perovskite CaCrO₃ by r2SCAN+U => magnetic moment 0.00 μB per formula unit
MnBi [P63/mmc] by PBE => magnetic moment 3.5 μB per formula unit
Y₄Mg₂Se₃S₅ [Cm] by r2SCAN => magnetic moment 0.00 μB per formula unit
La₂CoH₆ [Fm3̄m] by r2SCAN => magnetic moment 0.00 μB per formula unit
Mn2Co4PbSb [P4/mmm] by r2SCAN (remark: another spin order may be lower) => magnetic moment 11.13 μB per formula unit
BaNi₂As₂O₈ [R3̄] by PBEsol => magnetic moment 0.00 μB per formula unit
KAgF₃ [Pnma] by r2SCAN => magnetic moment 0.00 μB per formula unit
ThFeCo₄ [P6̄m2] by r2SCAN => magnetic moment 8.30 μB per formula unit